Computed values

Calculations on Fe2Al3Si (Fd-3m, cubic) with BEEF-vdW yield a density of 4.72 g/cm³, an energy above competing phases of 7 meV/atom and a states at Fermi level of 0.62 per eV per atom.
Calculations on Na2ZnP2O7 (P4_2/mnm, tetragonal) with r²SCAN yield a density of 3.11 g/cm³, an energy above competing phases of 9 meV/atom and a cohesive energy of 4.86 eV/atom.
Calculations on NbFe2 (P6_3/mmc, hexagonal) with r2SCAN+rVV10 yield a density of 8.36 g/cm³, an energy above competing phases of 3 meV/atom, a cohesive energy of 5.57 eV/atom and a states at Fermi level of 0.91 per eV per atom.
Calculations on InSbTe3 (R3m) with vdW-DF3-opt2 yield a density of 6.49 g/cm³ and an energy above competing phases of 9 meV/atom.
Calculations on BiNOF6 (P-1, triclinic) with r2SCAN+rVV10 yield a density of 4.60 g/cm³, an energy above competing phases of -36 meV/atom and a cohesive energy of 3.31 eV/atom.
Calculations on AgCrIrO6 (P-31c, trigonal) with r²SCAN yield a density of 7.27 g/cm³.
Calculations on Nb4AsSe (Pmma) with r2SCAN+rVV10 yield a density of 7.99 g/cm³, an energy above competing phases of 103 meV/atom, a cohesive energy of 6.03 eV/atom and a states at Fermi level of 0.43 per eV per atom.
Calculations on MnCoB3 (Cmcm, orthorhombic) with r²SCAN yield a density of 6.24 g/cm³, an energy above competing phases of 186 meV/atom, a cohesive energy of 5.44 eV/atom and a states at Fermi level of 0.28 per eV per atom.
With r²SCAN, we obtain for CsMn2SbBr2 (P222, orthorhombic) a density of 4.31 g/cm³, an energy above competing phases of 79 meV/atom and a cohesive energy of 3.08 eV/atom.
With r²SCAN, we obtain for HfTi2Sn3B2O9N2 (P3, trigonal) a density of 4.50 g/cm³, an energy above competing phases of 58 meV/atom and a cohesive energy of 6.17 eV/atom.
Calculations on Ba(BF4)F (Pmn2_1, orthorhombic) with r²SCAN yield a density of 4.25 g/cm³, an energy above competing phases of -5 meV/atom and a cohesive energy of 5.42 eV/atom.
Calculations on Sn2SSe2Te (P3m1, trigonal) with r2SCAN+rVV10 yield a density of 5.697 g/cm³, a mean distance to the nearest neighbour of 2.720 Å, a lattice constant a of 3.847 Å, a lattice constant c of 12.62 Å and a mean distance from the Sn site to its first shell of neighbours of 2.690 Å.